{"compound": "TlW3Re3Se8", "space_group": "R3", "method": "HSE", "enthalpy of formation [eV per atom]": -0.4}